BaLaPuO6 [P-31c]
functional: r2SCAN+U
size of the La NMR quadrupolar coupling C$_Q$: 95.7 MHz
highest NQR transition frequency for La: 20.5 MHz
zz component of the O electric-field-gradient tensor in its principal axis system: 4.74 ×10²¹ V/m²
asymmetry parameter of the electric field gradient at O: 0.07
size of the O NMR quadrupolar coupling C$_Q$: 2.94 MHz
highest NQR transition frequency for O: 0.880 MHz

MnRh$_2$V [P4/mmm]
functional: r2SCAN
size of the Mn NMR quadrupolar coupling C$_Q$: 1.65 MHz
highest NQR transition frequency for Mn: 0.496 MHz
zz component of the Rh electric-field-gradient tensor in its principal axis system: 4.43 ×10²¹ V/m²
asymmetry parameter of the electric field gradient at Rh: 0.62